Calculated properties

compound; space group; theory; real permittivity ε′ at 633 nm; optical dielectric constant (imaginary part, 633 nm)
trigonal Ga₂Ni₂Si; #164; DFT-r2SCAN; 2.8; 19
tetragonal AlCu₄Y₂Ge₃; #115; DFT-r2SCAN; 3.1; 18
orthorhombic RhNb; #51; DFT-r2SCAN; -0.51; 27
tetragonal AlGaCo₄Mn₂; #123; DFT-r2SCAN; 12; 16
orthorhombic CuSb₂; #58; DFT-r2SCAN; -21; 28
tetragonal Sn₄Cu₂TiHf; #99; DFT-r2SCAN; 3.4; 27
La2Pd2Ga3; C2/m; DFT-r2SCAN; -6.3; 19
Y11Zn4Al9; Cmmm; DFT-r2SCAN; 0.58; 24